Formula	Symmetry	System	Theory	Remark	Result
Ti3TaS8	R-3m	-	r2SCAN+rVV10	-	unscreened Drude plasma frequency ħω_p 2.67 eV; smallest principal Drude plasma energy ħω_p 1.33 eV; lowest plasmon excitation energy 0.69 eV; extent of the optically clear region above the plasmon energy 0.00 eV; solar absorptivity of the opaque material 64 %; luminous transmittance of a 10 nm thick film 42 %
MgYSc2O	P4/mmm	-	MACE-MPA-0 (machine-learned potential)	-	frequency of the lowest Γ-point optical mode (negative values denote imaginary frequencies) 133.3 1/cm
LaTiSb3	Pbcm	-	r2SCAN+rVV10	-	occupied Sb 5s band centre relative to EF -9.27 eV; per-atom electron population of the occupied Sb(5p) states 3.5; occupied Sb 5p band centre relative to EF -2.63 eV
Na2InSbIBr5	P1	-	MACE-MPA-0 (machine-learned potential)	-	shear sound speed (polycrystalline) 1.132 km/s; Debye temperature from elastic constants 114.3 K
Pb2BiI	R-3m	-	PBEsol	-	formation energy -0.26 eV atom⁻¹
RbTlS	P3m1	-	rSCAN	-	calculated minimum direct band gap 1.866 eV
two-layer pseudowollastonite (CaSiO3)	-	holes	HSE06 with spin–orbit coupling	-	Seebeck coefficient at 900 K and a carrier concentration of 1e+18 cm⁻³ 811 uV/K; Seebeck coefficient at 900 K and a carrier concentration of 1e+19 cm⁻³ 613 uV/K; Seebeck coefficient at 900 K and a carrier concentration of 1e+20 cm⁻³ 414 uV/K; Seebeck coefficient at 900 K and a carrier concentration of 1e+21 cm⁻³ 217 uV/K
WAu5	P-62m	-	EAM (force field)	without LO-TO splitting	ω_max(Γ) 123 1/cm